Simulation summary

According to r2SCAN+rVV10, AgLi₁₅Mg₉Pd₁₁Sn₁₂ [P3m1] has a volume of the conventional unit cell (Z = 1) of 795.8 Å³.

According to HSEsol, RbSe₃Ta [P6₃mc] has a volume of the conventional unit cell (10 atoms) of 287.3 Å³.

At the r2SCAN+SOC level, C₃Nb₄ [C2/m] shows a volume of the conventional unit cell (Z = 2) of 175.9 Å³ and a volume per atom of 12.56 Å³.

According to PBE, Li10Si2As [P-6m2] has a volume of the conventional unit cell (13 atoms) of 222.3 Å³.

According to PBEsol, Ca₄Se₅Zn [I-4m2] has a volume of the conventional unit cell (20 atoms) of 631.5 Å³.

According to PET-MAD-S 1.6 (machine-learned potential), In2Ga3N5 [R3m] has a volume of the conventional unit cell (hexagonal axes) of 390.7 Å³, a number of atoms in the cell of 30 and a volume per atom of 13.02 Å³.

According to r2SCAN, B₁₂Mg₂Nb₃Y₂ [P-6m2] has a volume of the conventional unit cell of 407.0 Å³, a number of atoms in the cell of 38 and a volume per atom of 10.71 Å³.

At the HSEsol level, CaLi₂S₄Si₄ [P-3m1] shows a volume of the conventional unit cell (Z = 1) of 220.2 Å³.

According to PBEsol, Cu₃S₃TaTe [R3m] has a volume of the conventional unit cell (hexagonal axes) of 511.5 Å³ and a number of atoms in the cell of 24.

According to PBE+D3, Si3GeO8 [C2] has a volume of the conventional unit cell (24 atoms) of 335.5 Å³.

At the MACE-MPA-0 (machine-learned potential) level, O₃SrTi [I4/m] shows a volume of the conventional unit cell (Z = 8) of 589.0 Å³ and a volume per atom of 14.73 Å³.

According to PBE, CNNbTa [R3m] has a volume of the conventional unit cell (hexagonal axes) of 133.4 Å³ and a number of formula units Z of 3.